triclinic Ag₂B₄O₇ (P-1, no. 2) / r2SCAN / average net Bader charge per Ag atom: 0.71 e / average net Bader charge per B atom: 2.43 e / average net Bader charge per O atom: -1.59 e
hexagonal Mg₄Rh₂SnGe (P-6m2, no. 187) / r2SCAN / interband imaginary permittivity ε″ at 0.5 eV: 23 / interband imaginary permittivity ε″ at 0.75 eV: 22 / interband imaginary permittivity ε″ at 1 eV: 17 / interband imaginary permittivity ε″ at 1.25 eV: 13 / interband imaginary permittivity ε″ at 1.5 eV: 14 / interband imaginary permittivity ε″ at 2 eV: 14
orthorhombic SrPdAuGa₂ (Cmme, no. 67) / HSE12s / DOS near EF (about ±0.4 eV): 0.418 states/eV per atom
Ba3AlN3 (P21/c) / HSE06 / calculated VBM–CBM gap: 2.19 eV
orthorhombic YSc₅Pd₆ (Cmmm, no. 65) / r2SCAN / Drude plasma frequency: 5.87 eV / root-mean-square Fermi velocity: 6.40 ×10⁵ m/s / ρλ: 9.41 ×10⁻¹⁶ Ω m² / ħω_p,min: 5.72 eV / maximum plasma frequency: 5.97 eV / resistivity–mean free path product along the best axis: 9.11 ×10⁻¹⁶ Ω m²
trigonal BaHfAs₂O₈ (P-3, no. 147) / HSE06 / calculated VBM–CBM gap: 6.10 eV
monoclinic RbH₂BrF₈ (C2/m, no. 12) / r2SCAN / energy separation between the two highest valence bands: 1.53 eV
FeB-type TiSi (Pnma, no. 62), applied [100]–[010] shear of +2.25% / r2SCAN / minimum optical phonon frequency ω_min at the Γ point (imaginary modes negative): 173.8 cm-1
cubic Sr₂Au (Fm-3m, no. 225), using the Ba₂Au cell parameters / PBEsol / DOS near EF (about ±0.2 eV): 1.015 states/eV per atom / mean Fermi speed: 3.637 10⁵ m/s / Drude ħω_p (rms average over x, y and z): 3.289 eV / ρ × λ (directional average): 20.99 10⁻¹⁶ Ω m²
monoclinic YAg₂GeSe₄ (Cm, no. 8) / r2SCAN / interband imaginary permittivity ε″ at 3 eV: 11 / interband imaginary permittivity ε″ at 5 eV: 7.3
InSb3S6 (P21/m) / r²SCAN+rVV10 / volume: 24.5 Å^3/atom
tetragonal AgBiOS (P4/nmm, no. 129), holes in the valence band / HSE06+SOC / maximum PF/τ at 300 K: 18 ×10¹⁰ W/(m K² s) / maximum PF/τ at 600 K: 45 ×10¹⁰ W/(m K² s) / maximum PF/τ at 900 K: 65 ×10¹⁰ W/(m K² s)
Ga2Al4P5As (P3m1), -4.5% biaxial strain in the (0001) plane / TASK / calculated VBM–CBM gap: 1.38 eV
SrCaCu(PO4)2 (P-1) / r2SCAN / magnetization M: 0.00 Bohr magnetons per atom
trigonal ZnS (P3m1, no. 156), (11-20) slab, ZnS termination above ZnS / r2SCAN / surface energy σ: 0.52 J m⁻²
orthorhombic Ti₃Mo (Immm, no. 71), using the V₃Mo cell parameters / MS0 / calculated VBM–CBM gap: 0.00 eV
cubic Sc2O3 (Ia-3), Si on Sc's site next to Zr on Sc's site / HSE06 (remark: shallow levels aren't counted) / maximum stable charge: 2 e / most negative stable charge state: -2 e
tetragonal Rb₅AuO₂Se (P4/mmm, no. 123) / SCAN (remark: doubtful: it includes the strain energy of another functional's geometry) / formation energy from the elements: -1.22 eV atom⁻¹
monoclinic GePN₃ (P2₁, no. 4) / r2SCAN (remark: signs depend on the cell's orientation) / EO coefficient r41: 0.32 pm/V / EO coefficient r52: 0.11 pm/V
triclinic CaSc₂VO₆ (P1, no. 1) / r²SCAN+U / electron effective mass for density of states calculations: 10 m_0 / NC (300 K): 8.5e+20 cm⁻³ / energy offset of the next same-spin conduction band: 0.01 eV / energy of the opposite-spin conduction band minimum above the CBM: 0.69 eV / hole effective mass mh*: 12 m_0 / density-of-states mass md* for holes: 6.9 m_0
tetragonal KGdTe₄ (P4/nbm, no. 125), evaluated at temperature T = 600 K / r²SCAN+rVV10 / median mean free path of heat-carrying phonons: 9.5 nm / median group velocity vg of the heat carriers: 1.7 km/s / median τ of heat-carrying phonons: 4.6 ps
Na2PaU2Se6 (C2/m) / r²SCAN+rVV10 / volume: 28.5 Å^3/atom
ZrI3 (P63/mcm) / r²SCAN+rVV10 / density of states at the Fermi energy including spin-orbit interaction: 0.36 per eV per atom
tetragonal BaZrO₃ (I4/mcm, no. 140), H at the O position (H_O) (6-fold site), 1 out of 24 / LDA (remark: doubtful: it includes the strain energy of another functional's geometry) / substitutional energy: 5.65 eV
Mn2FeGeN (I4/mcm), Si substituting for Ge, 1 in 8 / HSE06 (remark: doubtful) / net spin magnetization integrated over the cell: 60.48 μ_B
orthorhombic TlAgF₅ (Immm, no. 71) / r2SCAN / formation energy relative to the convex hull: 103 meV/atom / atomization energy per atom: 2.95 eV atom⁻¹ / ρ: 5.62 g/cc / ΔEf with SOC: -1.595 eV atom⁻¹
rhombohedral Hg (R-3m, no. 166) / r2SCAN / average net Bader charge per Hg atom: 0.00 e
tetragonal WMn₂Zn (P4/mmm, no. 123) / PET-OMat-S (machine-learned potential) / K0: 114 GPa
orthorhombic Mo₂PdPt₃ (Pmm2, no. 25) / r2SCAN / interband imaginary permittivity ε″ at 3 eV: 31 / interband imaginary permittivity ε″ at 5 eV: 8.5
NiV2O6 (P-1) / r²SCAN+U shifted to the HSE06 gap / principal refractive index at 589 nm (35° from b): 2.42 / refractive index (589 nm, 22° from c): 2.43 / index of refraction at 5° to the a-axis for a wavelength of 589 nm: 2.60
rhombohedral CuAu₄Al₂ (R-3m, no. 166) / r2SCAN / PDOS(EF) of copper 3d orbitals per eV per atom of Cu: 0.089 / PDOS(EF) of gold 5d orbitals per eV per atom of Au: 0.072 / PDOS(EF) of aluminum 3p orbitals per eV per atom of Al: 0.32
Mg3HgS4 (Pmn21), at 300 K / r2SCAN / third-order force as a percentage of the second-order force for classical thermal displacements: 24 / percentage of the inverse lifetime of heat-carrying phonons due to four-phonon collisions: 22 / 100 × κC/(κP + κC): 5